Calculated properties

[r2SCAN+rVV10] Cs2CuBr5 [I4mm]: mh* (ab plane) = 2.5 m0, mh* along c = 1.5 m0
[r²SCAN] Mo₂O₈TlY [P3̄m1]: mh* (ab plane) = 5.0 m0, mh* along c = 0.85 m0
[r²SCAN] HfMnN₃Sr [P2₁/m]: m*h,b = 0.37 m0, [101] hole mass = 1.3 m0, hole mass along an axis tilted 7° from [101̄] = 26 m0
[r²SCAN] Cs₅F₆K [C2/m]: hole mass along an axis tilted 2° from [101̄] = 1.6 m0, m*h,b = 6.8 m0, hole mass along an axis tilted 2° from [101] = 6.9 m0
[r2SCAN+rVV10] Cs3AgCu2Cl8 [C2/m]: m*h,b = 1.0 m0, hole band mass in a direction inclined at 2° to [001] = 24 m0, effective mass of holes at 2° to the bc-plane normal = 32 m0
[r2SCAN+U+rVV10] AsCl₆MnRb [P312]: mh* (ab plane) = 26 m0
[r2SCAN+rVV10] Cl₃Cs₂K₅O₂ [I4/mmm]: mh* (ab plane) = 1.4 m0, mh* along c = 46 m0
[r2SCAN+rVV10] CF₂NO₂P [I4̄]: mh* (ab plane) = 14 m0
[r2SCAN+rVV10] MgI2 [R-3m]: mh* (ab plane) = 2.0 m0, mh* along c = 0.66 m0
[r²SCAN] LiNdO₄Ti [P4/nmm]: mh* (ab plane) = 2.8 m0, mh* along c = 23 m0
[r²SCAN] KCm₂NbO₆ [C2/m]: m*h,b = 1.7 m0
[r2SCAN+rVV10] AgH₃IN [P2₁/m]: effective mass of holes at 4° to the bc-plane normal = 0.87 m0, hole band mass in a direction inclined at 4° to [001] = 2.3 m0, m*h,b = 2.3 m0
[r²SCAN] Sr2LaSbO6 [R-3]: mh* (ab plane) = 3.4 m0, mh* along c = 3.5 m0
[r2SCAN+rVV10] C₈H₁₂MnN₂O₄S [Pmc2₁]: mh* along c = 3.2 m0
[r2SCAN+rVV10] LiTlSnBr6 [P-31c]: mh* (ab plane) = 1.1 m0, mh* along c = 0.51 m0
[r2SCAN+rVV10] BeTe₂Zn [P4̄m2]: mh* (ab plane) = 0.38 m0, mh* along c = 0.48 m0